DFT results

crystal; symmetry; functional; C_abs/V of a small sphere in water (400–700 nm) [μm²/μm³]; C_abs/V of a small sphere in water (700–1350 nm) [μm²/μm³]
La2Ag; I4/mcm; r²SCAN; 22; 3.5
LaIr2Si4; Pnma; r²SCAN; 9.1; 6.0
BaSr3In4; P4/mmm; r²SCAN; 28; 6.9
Sr2Pt4Ge3Sb; P-4m2; r²SCAN; 27; 5.2
LaMg4Zn2; P42/mnm; r²SCAN; 17; 3.3
In8Ga2Sn; C2/m; r²SCAN; 4.2; 1.0
Co3Zn2; R-3m; r²SCAN; 14; 3.5
ZnZr2Se4; Fd-3m; r²SCAN; 10; 20
La2Ir4InSn3; P-4m2; r²SCAN; 17; 6.1
NdPd2As2; I4/mmm; r²SCAN; 18; 6.3
YHf2P3; P-3m1; r²SCAN; 16; 12
ZrIrP; Pnma; r²SCAN; 9.8; 2.4